Simulation summary

compound, space group, system, theory, remark, result, experiment
defect chalcopyrite Al₂CdTe₄, -, cadmium vacancy defect (Vac_Cd), r²SCAN+rVV10 with HSE06 band edges, -, transition level above valence band (-1/-2) 1.06 eV; transition level below conduction band (-1/-2) 1.51 eV, -
Sm₀.₇Si₀.₃O₁.₆₅/4H-SiC stack, -, -, r²SCAN with hybrid band edges, a learned potential made the glass; 4f levels left out, hole barrier 2.317 eV, -
CdO₃Se, Pnma, at 600 K, r²SCAN, -, median free path (heat carriers) 7.2 nm; median speed (heat carriers) 2.1 km/s; median lifetime (heat carriers) 3.3 ps, -
tetragonal MoO₂ (100)/hexagonal MoS₂ (0001) interface, -, -, r²SCAN+rVV10, -, shortest distance across 3.13 Å; interface dipole 0.650 eV, -
MnO₃Se, P2₁/c, "(010)-oriented surface, terminated by Se (out of SeO), with half a plane of Mn₂O₄, O (out of SeO), O, Mn, O, SeO, SeO, O, Mn, O and SeO beneath, from the bulk band edges", r²SCAN+U, -, surface ionization energy 6.03 eV, -
Cl₆KMnPb, C2/c, -, r²SCAN + SOC, -, magnetic anisotropy constant 0.28 MJ/m³; magnetic anisotropy energy 0.45 meV per magnetic atom; spin magnetisation 0.18 T, -
Lu₂O₃, Pbcn, -, r²SCAN, -, calculated band gap 4.69 eV, Lu2O3 (Ia-3): band gap 5.5 eV
MgZrIrIn, F-43m, +1.5% uniaxial strain along [110], r²SCAN, -, volume 18.0 Å³ per atom, -
AgCa₄Pt₃, R3̄m, -, r²SCAN, -, interband ε2 (3 eV) 5.6; interband ε2 (5 eV) 3.9, -
Sr6YRh(BO3)6, R-3, at 600 K, r²SCAN, -, lattice thermal conductivity within one 100 nm grain (a) 1.1 W/(m K); lattice thermal conductivity within one 100 nm grain (b) 1.1 W/(m K); lattice thermal conductivity within one 100 nm grain (c) 1.4 W/(m K), -
Li2UMo2O10, P-1, -, r²SCAN, -, bulk modulus 23 GPa, -
Ba₃CoFN₂, P4/mmm, -, r²SCAN, -, formation energy -1.27 eV per atom, -
Cd₄STe₃, Pmm2, "tellurium vacancy defect (Vac_Te), site 1c at 0.5 0 0.27", r²SCAN+rVV10 with HSE06 band edges, further charges may be stable, transition level above valence band (+2/0) 0.80 eV; transition level below conduction band (+2/0) 0.55 eV, -
CIr₂La₂Si₂, C2/m, -, r²SCAN, -, states at Fermi level with spin-orbit coupling 0.54 per eV per atom; cohesive energy with spin-orbit coupling 6.20 eV/atom, -
La₅N₅Y, C2/m, -, r²SCAN, -, elastic constant (C44) 62.6 GPa; elastic constant (C55) 66.8 GPa; elastic constant (C66) 63.5 GPa; elastic constant (C15) -2.8 GPa; elastic constant (C25) 0.9 GPa; elastic constant (C35) 0.2 GPa, -
As₃SbSc₈Te₄, R3̄m, -, r²SCAN, -, calculated band gap with spin-orbit coupling 0.00 eV, -
AsP₃Sn₂Zn₂, C2, "carbon on the phosphorus site (C_P), site 2b at 0 0.78 0.5, in the growth that favours it most", r²SCAN with HSE06 band edges, -, formation energy with Fermi level at valence band top (charge 0) 2.92 eV; formation energy with Fermi level at valence band top (charge -1) 2.94 eV, -
C₁₁H₁₂ClN₃O, P1̄, -, r²SCAN+rVV10, -, volume 9.2 Å³ per atom, -
C₂Ce₅Cl₉, P1̄, -, HSE06, -, sizes of the largest moments within atomic spheres (Ce) 0.96 μB, -
CrMgO₄, Pnma, -, r²SCAN, -, density 3.06 g/cm³; energy above competing phases 50 meV/atom; cohesive energy 4.99 eV/atom, -
FeIr2, Cmcm, -, r²SCAN, -, elastic constant (C11) 506 GPa; elastic constant (C12) 185 GPa; elastic constant (C13) 173 GPa; elastic constant (C22) 466 GPa; elastic constant (C23) 192 GPa; elastic constant (C33) 463 GPa, -
Ag₁₂Sn₃Zn, P4/mmm, -, r²SCAN, -, colour CIELAB (L*) 90; colour CIELAB (a*) 4; colour CIELAB (b*) 14; colour CIELAB (C*) 14, -
AgGaY, C2/m, -, r²SCAN, -, states at the Fermi level per eV per atom of its element (Y 4d) 0.67; states at the Fermi level per eV per atom of its element (Ag 4d) 0.051; states at the Fermi level per eV per atom of its element (Ga 4s) 0.024; states at the Fermi level per eV per atom of its element (Ga 4p) 0.41, -
STe₄Zn₅, Imm2, "(100)-oriented surface, 4.2 Å film", HSE06, -, surface energy 0.21 J/m², -